DFT results

[GGA-PBEsol] L12 ScPt3: net moment = 0.00 μB per atom
[HSE] wurtzite AlN (P63mc), Hf on Al's site next to Zn on Al's site: transition level above valence band (+1/0) = 0.41 eV, transition level below conduction band (+1/0) = 5.19 eV, transition level above valence band (0/-1) = 5.38 eV, transition level below conduction band (0/-1) = 0.22 eV
[r²SCAN] spinel ZnCr2Se4: energy above hull = 0.0 meV/atom, cohesive energy = 3.52 eV/atom, density = 5.51 g/cm³ [experiment: density = 5.49 g/cm³ (spinel, pycnometric)]
[r²SCAN] Ir3Zn2 (R-3m, No. 166): bulk modulus = 256 GPa
[r2SCAN+rVV10 and r2SCAN] gamma-selenium dioxide (remark: signs depend on the cell's orientation): piezoelectric strain coefficient (d15) = -68.2 pC/N, piezoelectric strain coefficient (d24) = -33.5 pC/N, piezoelectric strain coefficient (d31) = -2.9 pC/N, piezoelectric strain coefficient (d32) = 11.6 pC/N, piezoelectric strain coefficient (d33) = -32.4 pC/N
[r2SCAN+rVV10] P4/mcc NbTe4(110) on R-3m YOF(0001): shortest distance across = 3.15 Å, interface dipole = -0.106 eV
[r2SCAN+rVV10] ZnPaCl6 (C2/m, No. 12): nearest neighbours (Zn–Cl) = 2.45 Å, nearest neighbours (Pa–Cl) = 2.62 Å
[r2SCAN+rVV10] CsCdAsCl6 (P312, No. 149): distance to the next valence band = 0.64 eV
[r²SCAN] CrNi15Ge4 (P4/mmm, No. 123): volume = 11.0 Å³ per atom
[TPSS] Ti8SiGeC4S2 (Imm2, No. 44): density of states within about 0.4 eV of the Fermi level = 0.371 states/eV per atom
[r²SCAN] TlSn4(10-14) slab (R-3m, No. 166) (remark: perhaps lowered by a distortion): surface energy = 0.40 J/m²
[r2SCAN with HSE06 band edges] Pb4O(BO3)(PO4) (P21/c, No. 14), N at the O position (NO), atomic position 4e: 0.21, 0.72, 0.16 (remark: further charges may be stable): unpaired electrons (charge +3) = 2, unpaired electrons (charge +1) = 0.00, unpaired electrons (charge 0) = 1, unpaired electrons (charge -1) = 0.00
[r²SCAN] Tl2Cu(SO4)2·6H2O (P21/c, No. 14): electron density of states mass = 15 m_e, effective density of conduction states at 300 K = 1.4e+21 per cm³, distance to the next conduction band of its spin = 0.00 eV, distance to the conduction bottom of the other spin = 2.79 eV, hole density of states mass = 17 m_e, effective density of valence states at 300 K = 1.8e+21 per cm³
[HSE] K2InScS4 (P-3m1, No. 164): energy of formation = -1.49 eV per atom
[HSE] SrGeS3 (C2/m), (001) surface, ending in SrS3 over 2 Ge, from the bulk band edges: surface electron affinity = 2.67 eV
[r2SCAN+rVV10] NbO(SeO3)F (R3): density = 3.36 g/cm³, energy above competing phases = 52 meV/atom, cohesive energy = 5.16 eV/atom
[r²SCAN] Hf8C2O (C2/m, No. 12): mean Bader basin volume (Hf) = 18.9 Å³, mean Bader basin volume (C) = 14.3 Å³, mean Bader basin volume (O) = 10.1 Å³
[r²SCAN] MgCdSi2As4 (I-4, No. 82) (remark: without LO-TO splitting): top optical phonon = 390 cm⁻¹
[r2SCAN+rVV10] K2CeS3 (C2/m, No. 12): distance to the next valence band = 0.00 eV
[HSE] hexagonal InGaO3 (P63/mmc, No. 194), Rh at the In position (RhIn), site fraction 1/6: substitution energy = 1.71 eV
[r2SCAN+rVV10 shifted to the HSE06 gap] Ba3Sr3Sb2N2 (P63/mmc, No. 194): refractive index at long wavelengths = 2.86, electronic permittivity = 8.16, refractive index at 589 nm = 3.43, birefringence at long wavelengths = 0.010, birefringence at 589 nm = 0.008, onset of direct absorption at 1 per μm = 1.52 eV
[r²SCAN] Mg2NiGe2 (C2/m, No. 12): field gradient Vzz (Ni) = 2.34 ×10²¹ V/m², field gradient's asymmetry (Ni) = 0.43, quadrupole coupling size (Ni) = 9.17 MHz, highest NQR line (Ni) = 4.72 MHz
[r²SCAN] V12IrSi3 (Pmmm): energy of formation = -0.52 eV per atom
[GGA-PBEsol] MgHg2S3 (Cc, No. 9), +3.6% strain along [010], no Poisson relaxation: lowest optical phonon at the zone centre (negative if imaginary) = 26.47 cm⁻¹